First-principles data

r²SCAN+rVV10 predicts that cubic LaAlO3(110) on a HfSiO4(101) substrate has a work of separation of 1.85 J/m^2, a minimum atom–atom distance between film and substrate of 2.04 Å and an interface dipole potential step ΔV of 0.91 eV.
r²SCAN+rVV10 gives Pd2Si(10-10) on a SrZn2As2(0001) substrate (remark: this method failed a lab check: work of separation) a work of separation of 1.56 J/m^2.
r²SCAN+rVV10 predicts that KSnAs(10-10) on a CuAlTe2(001) substrate has a work of separation of 0.49 J/m^2, a minimum atom–atom distance between film and substrate of 2.69 Å and an interface dipole potential step ΔV of -1.64 eV.
r²SCAN+rVV10 gives NbIr3(110) on a Hf5Te4(100) substrate, fit 2 a work of separation of 3.76 J/m^2, a minimum atom–atom distance between film and substrate of 2.55 Å and a Φ(NbIr3) − Φ(Hf5Te4) of 1.37 eV.
r²SCAN+rVV10 gives R-3m RbHoSe2(10-14) on R-3m RbLuSe2(10-14) a work of separation of 0.931 J/m^2, a minimum atom–atom distance between film and substrate of 2.83 Å and an interface dipole potential step ΔV of -0.0189 eV.
r²SCAN+rVV10 predicts that Pnma SrNbO3(010) on Pbam PbZrO3(001) (remark: this method failed a lab check: work of separation) has a work of separation of 2.68 J/m^2.
r²SCAN+rVV10 gives I-43d Bi4Si3O12(110) on F-43m AlAs(110) a work of separation of 0.897 J/m^2, a minimum atom–atom distance between film and substrate of 1.74 Å and an interface dipole potential step ΔV of -0.458 eV.
r²SCAN+rVV10 predicts that Fd-3m YRh2(110) on F-43m GaN(110) (remark: this method failed a lab check: work of separation) has a work of separation of 2.88 J/m^2.